Calculations on holes in NaDyS2 (R-3m) with r2SCAN+SOC yield a thermoelectric power at 600 K and a carrier density of 1e+18 cm⁻³ of 694 μV K⁻¹, a thermoelectric power at 600 K and a carrier density of 1e+19 cm⁻³ of 496 μV K⁻¹, a thermoelectric power at 600 K and a carrier density of 1e+20 cm⁻³ of 308 μV K⁻¹ and a thermoelectric power at 600 K and a carrier density of 1e+21 cm⁻³ of 150 μV K⁻¹. With HSE06+SOC, we obtain for holes in InF3 (R-3c) a thermoelectric power at 600 K and a carrier density of 1e+18 cm⁻³ of 817 μV K⁻¹, a thermoelectric power at 600 K and a carrier density of 1e+19 cm⁻³ of 619 μV K⁻¹, a thermoelectric power at 600 K and a carrier density of 1e+20 cm⁻³ of 421 μV K⁻¹ and a thermoelectric power at 600 K and a carrier density of 1e+21 cm⁻³ of 224 μV K⁻¹. With r2SCAN+SOC, we obtain for electron transport in BaPd2P4 (I4/mmm) (remark: The undoped crystal's own electrons and holes change the coefficient by 10 μV/K or more up to 10²¹ per cm³ at 300 K, up to 10²¹ at 600 K and up to 10²¹ at 900 K, and the second set's often at heavier doping and lower temperature too. Those values, of which some even have their sign reversed, hang on the overlap, and on giving electrons and holes the same relaxation time. r2SCAN can close a real gap. HSE06 gives these bands no gap) a thermoelectric power at 600 K and a carrier density of 1e+18 cm⁻³ of 32 μV K⁻¹, a thermoelectric power at 600 K and a carrier density of 1e+19 cm⁻³ of 32 μV K⁻¹, a thermoelectric power at 600 K and a carrier density of 1e+20 cm⁻³ of 32 μV K⁻¹ and a thermoelectric power at 600 K and a carrier density of 1e+21 cm⁻³ of 10 μV K⁻¹. Calculations on electron transport in Rb2PdC2 (P-3m1) with r2SCAN+SOC yield a thermoelectric power at 600 K and a carrier density of 1e+18 cm⁻³ of -607 μV K⁻¹, a thermoelectric power at 600 K and a carrier density of 1e+19 cm⁻³ of -410 μV K⁻¹, a thermoelectric power at 600 K and a carrier density of 1e+20 cm⁻³ of -219 μV K⁻¹ and a thermoelectric power at 600 K and a carrier density of 1e+21 cm⁻³ of -71 μV K⁻¹. With HSE06+SOC, we obtain for electrons in β-LiAl (Fd-3m) a thermoelectric power at 600 K and a carrier density of 1e+18 cm⁻³ of -20 μV K⁻¹, a thermoelectric power at 600 K and a carrier density of 1e+19 cm⁻³ of -20 μV K⁻¹, a thermoelectric power at 600 K and a carrier density of 1e+20 cm⁻³ of -25 μV K⁻¹ and a thermoelectric power at 600 K and a carrier density of 1e+21 cm⁻³ of -50 μV K⁻¹. Calculations on holes in ScSnNbO6 (P42nm) with r2SCAN+SOC yield a thermoelectric power at 600 K and a carrier density of 1e+18 cm⁻³ of 662 μV K⁻¹, a thermoelectric power at 600 K and a carrier density of 1e+19 cm⁻³ of 464 μV K⁻¹, a thermoelectric power at 600 K and a carrier density of 1e+20 cm⁻³ of 270 μV K⁻¹ and a thermoelectric power at 600 K and a carrier density of 1e+21 cm⁻³ of 101 μV K⁻¹. With r2SCAN+SOC, we obtain for holes in BaAgNbS4 (P21/m) a thermoelectric power at 600 K and a carrier density of 1e+18 cm⁻³ of 720 μV K⁻¹, a thermoelectric power at 600 K and a carrier density of 1e+19 cm⁻³ of 522 μV K⁻¹, a thermoelectric power at 600 K and a carrier density of 1e+20 cm⁻³ of 327 μV K⁻¹ and a thermoelectric power at 600 K and a carrier density of 1e+21 cm⁻³ of 152 μV K⁻¹. Calculations on holes in TlPbI3 (Cmcm) with HSE06+SOC yield a thermoelectric power at 600 K and a carrier density of 1e+18 cm⁻³ of 654 μV K⁻¹, a thermoelectric power at 600 K and a carrier density of 1e+19 cm⁻³ of 457 μV K⁻¹, a thermoelectric power at 600 K and a carrier density of 1e+20 cm⁻³ of 264 μV K⁻¹ and a thermoelectric power at 600 K and a carrier density of 1e+21 cm⁻³ of 92 μV K⁻¹. Calculations on electrons in As2TeSe2 (R-3m) with HSE06+SOC yield a thermoelectric power at 600 K and a carrier density of 1e+18 cm⁻³ of -430 μV K⁻¹, a thermoelectric power at 600 K and a carrier density of 1e+19 cm⁻³ of -282 μV K⁻¹, a thermoelectric power at 600 K and a carrier density of 1e+20 cm⁻³ of -147 μV K⁻¹ and a thermoelectric power at 600 K and a carrier density of 1e+21 cm⁻³ of -67 μV K⁻¹. With HSE06+SOC, we obtain for holes in CaZn3O4 (Amm2) a thermoelectric power at 600 K and a carrier density of 1e+18 cm⁻³ of 773 μV K⁻¹, a thermoelectric power at 600 K and a carrier density of 1e+19 cm⁻³ of 575 μV K⁻¹, a thermoelectric power at 600 K and a carrier density of 1e+20 cm⁻³ of 379 μV K⁻¹ and a thermoelectric power at 600 K and a carrier density of 1e+21 cm⁻³ of 195 μV K⁻¹. With HSE06+SOC, we obtain for holes in Sr4GaTaO8 (Cmmm) a thermoelectric power at 600 K and a carrier density of 1e+18 cm⁻³ of 734 μV K⁻¹, a thermoelectric power at 600 K and a carrier density of 1e+19 cm⁻³ of 536 μV K⁻¹, a thermoelectric power at 600 K and a carrier density of 1e+20 cm⁻³ of 339 μV K⁻¹ and a thermoelectric power at 600 K and a carrier density of 1e+21 cm⁻³ of 154 μV K⁻¹. With r2SCAN+SOC, we obtain for electron transport in Ag2GeTeS2 (Imm2) (remark: The undoped crystal's own electrons and holes change the coefficient by 10 μV/K or more up to 10¹⁸ per cm³ at 600 K and up to 10¹⁹ at 900 K, and the second set's often at heavier doping and lower temperature too. Those values hang on the gap, and on giving electrons and holes the same relaxation time. r2SCAN usually makes a gap too narrow. HSE06 gives these bands a gap of 0.97 eV) a thermoelectric power at 600 K and a carrier density of 1e+18 cm⁻³ of -385 μV K⁻¹, a thermoelectric power at 600 K and a carrier density of 1e+19 cm⁻³ of -274 μV K⁻¹, a thermoelectric power at 600 K and a carrier density of 1e+20 cm⁻³ of -167 μV K⁻¹ and a thermoelectric power at 600 K and a carrier density of 1e+21 cm⁻³ of -48 μV K⁻¹. With r2SCAN+SOC, we obtain for holes in PbSnTe2 (R3m) (remark: The undoped crystal's own electrons and holes change the coefficient by 10 μV/K or more up to 10¹⁹ per cm³ at 300 K, up to 10²⁰ at 600 K and up to 10²⁰ at 900 K, and the second set's often at heavier doping and lower temperature too. Those values, of which some even have their sign reversed, hang on the gap, and on giving electrons and holes the same relaxation time. r2SCAN usually makes a gap too narrow. HSE06 gives these bands a gap of 0.16 eV) a thermoelectric power at 600 K and a carrier density of 1e+18 cm⁻³ of -34 μV K⁻¹, a thermoelectric power at 600 K and a carrier density of 1e+20 cm⁻³ of 142 μV K⁻¹ and a thermoelectric power at 600 K and a carrier density of 1e+21 cm⁻³ of 51 μV K⁻¹. With HSE06+SOC, we obtain for electron transport in HgTeO3 (P-1) a thermoelectric power at 600 K and a carrier density of 1e+18 cm⁻³ of -660 μV K⁻¹, a thermoelectric power at 600 K and a carrier density of 1e+19 cm⁻³ of -462 μV K⁻¹, a thermoelectric power at 600 K and a carrier density of 1e+20 cm⁻³ of -268 μV K⁻¹ and a thermoelectric power at 600 K and a carrier density of 1e+21 cm⁻³ of -98 μV K⁻¹. Calculations on holes in BaAgAs (P63/mmc) with HSE06+SOC yield a thermoelectric power at 600 K and a carrier density of 1e+18 cm⁻³ of 408 μV K⁻¹, a thermoelectric power at 600 K and a carrier density of 1e+19 cm⁻³ of 232 μV K⁻¹ and a thermoelectric power at 600 K and a carrier density of 1e+20 cm⁻³ of 110 μV K⁻¹. Calculations on holes in TeSe4 (Cc) with r2SCAN+SOC (remark: The undoped crystal's own electrons and holes change the coefficient by 10 μV/K or more up to 10¹⁸ per cm³ at 600 K and up to 10¹⁹ at 900 K, and the second set's often at heavier doping and lower temperature too. Those values hang on the gap, and on giving electrons and holes the same relaxation time. r2SCAN usually makes a gap too narrow. HSE06 gives these bands a gap of 1.09 eV) yield a thermoelectric power at 600 K and a carrier density of 1e+18 cm⁻³ of 592 μV K⁻¹, a thermoelectric power at 600 K and a carrier density of 1e+19 cm⁻³ of 432 μV K⁻¹, a thermoelectric power at 600 K and a carrier density of 1e+20 cm⁻³ of 236 μV K⁻¹ and a thermoelectric power at 600 K and a carrier density of 1e+21 cm⁻³ of 58 μV K⁻¹. Calculations on holes in tetragonal InTe (I4/mcm) with r2SCAN+SOC (remark: The undoped crystal's own electrons and holes change the coefficient by 10 μV/K or more up to 10¹⁹ per cm³ at 300 K, up to 10²⁰ at 600 K and up to 10²⁰ at 900 K, and the second set's often at heavier doping and lower temperature too. Those values, of which some even have their sign reversed, hang on the overlap, and on giving electrons and holes the same relaxation time. r2SCAN can close a real gap. HSE06 gives these bands a gap of 0.15 eV) yield a thermoelectric power at 600 K and a carrier density of 1e+18 cm⁻³ of -63 μV K⁻¹, a thermoelectric power at 600 K and a carrier density of 1e+19 cm⁻³ of -41 μV K⁻¹ and a thermoelectric power at 600 K and a carrier density of 1e+20 cm⁻³ of 75 μV K⁻¹. With r2SCAN+SOC, we obtain for holes in Cu2SO4 (Fddd) a thermoelectric power at 600 K and a carrier density of 1e+18 cm⁻³ of 805 μV K⁻¹, a thermoelectric power at 600 K and a carrier density of 1e+19 cm⁻³ of 607 μV K⁻¹, a thermoelectric power at 600 K and a carrier density of 1e+20 cm⁻³ of 408 μV K⁻¹ and a thermoelectric power at 600 K and a carrier density of 1e+21 cm⁻³ of 211 μV K⁻¹. With r2SCAN+SOC, we obtain for holes in CaLa2Te4 (I-42d) a thermoelectric power at 600 K and a carrier density of 1e+18 cm⁻³ of 576 μV K⁻¹, a thermoelectric power at 600 K and a carrier density of 1e+19 cm⁻³ of 379 μV K⁻¹, a thermoelectric power at 600 K and a carrier density of 1e+20 cm⁻³ of 201 μV K⁻¹ and a thermoelectric power at 600 K and a carrier density of 1e+21 cm⁻³ of 82 μV K⁻¹. With HSE06+SOC, we obtain for electron transport in alpha-hexacelsian (BaAl2Si2O8) a thermoelectric power at 600 K and a carrier density of 1e+18 cm⁻³ of -491 μV K⁻¹, a thermoelectric power at 600 K and a carrier density of 1e+19 cm⁻³ of -295 μV K⁻¹ and a thermoelectric power at 600 K and a carrier density of 1e+20 cm⁻³ of -122 μV K⁻¹. Calculations on holes in Rb3NaBe2F8 (P-3m1) with r2SCAN+SOC (remark: The holes are so heavy that they may hop rather than move in bands, which the calculation assumes) yield a thermoelectric power at 600 K and a carrier density of 1e+18 cm⁻³ of 855 μV K⁻¹, a thermoelectric power at 600 K and a carrier density of 1e+19 cm⁻³ of 657 μV K⁻¹, a thermoelectric power at 600 K and a carrier density of 1e+20 cm⁻³ of 459 μV K⁻¹ and a thermoelectric power at 600 K and a carrier density of 1e+21 cm⁻³ of 259 μV K⁻¹. With r2SCAN+SOC, we obtain for electron transport in RbAuBr4 (P21/c) (remark: The undoped crystal's own electrons and holes change the coefficient by 10 μV/K or more up to 10¹⁸ per cm³ at 900 K, and the second set's often at heavier doping and lower temperature too. Those values hang on the gap, and on giving electrons and holes the same relaxation time. r2SCAN usually makes a gap too narrow) a thermoelectric power at 600 K and a carrier density of 1e+18 cm⁻³ of -753 μV K⁻¹, a thermoelectric power at 600 K and a carrier density of 1e+19 cm⁻³ of -554 μV K⁻¹, a thermoelectric power at 600 K and a carrier density of 1e+20 cm⁻³ of -355 μV K⁻¹ and a thermoelectric power at 600 K and a carrier density of 1e+21 cm⁻³ of -151 μV K⁻¹. With HSE06+SOC, we obtain for electrons in WSeS (P-3m1) a thermoelectric power at 600 K and a carrier density of 1e+18 cm⁻³ of -556 μV K⁻¹, a thermoelectric power at 600 K and a carrier density of 1e+19 cm⁻³ of -358 μV K⁻¹, a thermoelectric power at 600 K and a carrier density of 1e+20 cm⁻³ of -164 μV K⁻¹ and a thermoelectric power at 600 K and a carrier density of 1e+21 cm⁻³ of -57 μV K⁻¹. With r2SCAN+SOC, we obtain for electrons in CsCa(N3)3·H2O (P-1) a thermoelectric power at 600 K and a carrier density of 1e+18 cm⁻³ of -695 μV K⁻¹, a thermoelectric power at 600 K and a carrier density of 1e+19 cm⁻³ of -496 μV K⁻¹, a thermoelectric power at 600 K and a carrier density of 1e+20 cm⁻³ of -297 μV K⁻¹ and a thermoelectric power at 600 K and a carrier density of 1e+21 cm⁻³ of -96 μV K⁻¹. Calculations on holes in LiInP2O7 (P21) with r2SCAN+SOC (remark: The holes are so heavy that they may hop rather than move in bands, which the calculation assumes) yield a thermoelectric power at 600 K and a carrier density of 1e+18 cm⁻³ of 812 μV K⁻¹, a thermoelectric power at 600 K and a carrier density of 1e+19 cm⁻³ of 613 μV K⁻¹, a thermoelectric power at 600 K and a carrier density of 1e+20 cm⁻³ of 415 μV K⁻¹ and a thermoelectric power at 600 K and a carrier density of 1e+21 cm⁻³ of 214 μV K⁻¹. With HSE06+SOC, we obtain for holes in α-AgSbS2 (C2/c) a thermoelectric power at 600 K and a carrier density of 1e+18 cm⁻³ of 743 μV K⁻¹, a thermoelectric power at 600 K and a carrier density of 1e+19 cm⁻³ of 545 μV K⁻¹, a thermoelectric power at 600 K and a carrier density of 1e+20 cm⁻³ of 348 μV K⁻¹ and a thermoelectric power at 600 K and a carrier density of 1e+21 cm⁻³ of 155 μV K⁻¹. Calculations on holes in ordered Sr3Sb0.5P1.5 (P21/m) with HSE06+SOC yield a thermoelectric power at 600 K and a carrier density of 1e+18 cm⁻³ of 628 μV K⁻¹, a thermoelectric power at 600 K and a carrier density of 1e+19 cm⁻³ of 430 μV K⁻¹, a thermoelectric power at 600 K and a carrier density of 1e+20 cm⁻³ of 230 μV K⁻¹ and a thermoelectric power at 600 K and a carrier density of 1e+21 cm⁻³ of 14 μV K⁻¹. Calculations on holes in Bi3InSe6 (R3m) with r2SCAN+SOC (remark: The undoped crystal's own electrons and holes change the coefficient by 10 μV/K or more up to 10¹⁸ per cm³ at 300 K, up to 10¹⁹ at 600 K and up to 10²⁰ at 900 K, and the second set's often at heavier doping and lower temperature too. Those values, of which some even have their sign reversed, hang on the gap, and on giving electrons and holes the same relaxation time. r2SCAN usually makes a gap too narrow. HSE06 gives these bands a gap of 0.29 eV) yield a thermoelectric power at 600 K and a carrier density of 1e+18 cm⁻³ of -54 μV K⁻¹, a thermoelectric power at 600 K and a carrier density of 1e+19 cm⁻³ of 227 μV K⁻¹, a thermoelectric power at 600 K and a carrier density of 1e+20 cm⁻³ of 148 μV K⁻¹ and a thermoelectric power at 600 K and a carrier density of 1e+21 cm⁻³ of 104 μV K⁻¹. With r2SCAN+SOC, we obtain for holes in NbSbO4 (Pnna) a thermoelectric power at 600 K and a carrier density of 1e+18 cm⁻³ of 747 μV K⁻¹, a thermoelectric power at 600 K and a carrier density of 1e+19 cm⁻³ of 548 μV K⁻¹, a thermoelectric power at 600 K and a carrier density of 1e+20 cm⁻³ of 350 μV K⁻¹ and a thermoelectric power at 600 K and a carrier density of 1e+21 cm⁻³ of 152 μV K⁻¹. With r2SCAN+SOC, we obtain for electron transport in Y2ZrO5 (Pnma) a thermoelectric power at 600 K and a carrier density of 1e+18 cm⁻³ of -555 μV K⁻¹, a thermoelectric power at 600 K and a carrier density of 1e+19 cm⁻³ of -358 μV K⁻¹, a thermoelectric power at 600 K and a carrier density of 1e+20 cm⁻³ of -174 μV K⁻¹ and a thermoelectric power at 600 K and a carrier density of 1e+21 cm⁻³ of -50 μV K⁻¹. With r2SCAN+SOC, we obtain for holes in CaMg3O4 (Pmmm) a thermoelectric power at 600 K and a carrier density of 1e+18 cm⁻³ of 751 μV K⁻¹, a thermoelectric power at 600 K and a carrier density of 1e+19 cm⁻³ of 553 μV K⁻¹, a thermoelectric power at 600 K and a carrier density of 1e+20 cm⁻³ of 358 μV K⁻¹ and a thermoelectric power at 600 K and a carrier density of 1e+21 cm⁻³ of 184 μV K⁻¹. Calculations on electron transport in In2Te5(I) (Cc) with r2SCAN+SOC (remark: The undoped crystal's own electrons and holes change the coefficient by 10 μV/K or more up to 10¹⁸ per cm³ at 900 K, and the second set's often at heavier doping and lower temperature too. Those values hang on the gap, and on giving electrons and holes the same relaxation time. r2SCAN usually makes a gap too narrow. HSE06 gives these bands a gap of 1.22 eV) yield a thermoelectric power at 600 K and a carrier density of 1e+18 cm⁻³ of -528 μV K⁻¹, a thermoelectric power at 600 K and a carrier density of 1e+19 cm⁻³ of -333 μV K⁻¹ and a thermoelectric power at 600 K and a carrier density of 1e+20 cm⁻³ of -158 μV K⁻¹.